* In2GeSiO7 (space group Cm): GGA-PBEsol unit cell volume (22 atoms) 274.5 Å³, volume per atom 12.48 Å³
* demicheleite-(I) (bismuth thioiodide) (space group Pnma): LDA unit cell volume 342.8 Å³, number of atoms in the cell 12
* Ho3Ga8 (space group Immm): r²SCANh unit-cell volume (Z = 2) 428.6 Å³, volume per atom 19.48 Å³
* PtIn2 (space group Fm-3m): r²SCAN cell volume (Z = 4) 262.7 Å³
* HfZrSnO6 (space group P3m1): r²SCAN unit cell volume (Z = 1) 97.75 Å³
* TlAuS2 (space group I-42d): r²SCAN+rVV10 volume of the unit cell (Z = 4) 399.5 Å³
* Sb3GaSeS3Te2 (space group Cm): rev-vdW-DF2 cell volume 531.2 Å³, number of atoms in the cell 20, volume per atom 26.56 Å³
* V6RhSi (space group Pm-3): HSE conventional cell volume (8 atoms) 103.1 Å³, volume per atom 12.89 Å³
* L10 iron palladium (space group P4/mmm): EAM (force field) cell volume (2 atoms) 26.73 Å³, volume per atom 13.36 Å³
* Zr2VZn (space group P4/mmm): rVV10 unit-cell volume (4 atoms) 74.93 Å³
* MgNi2Ga2 (space group P4/mbm): r²SCAN cell volume V 134.6 Å³, number of atoms in the cell 10
* Ho2Ni3Si5 (space group Ibam): r²SCAN cell volume V (40 atoms) 587.6 Å³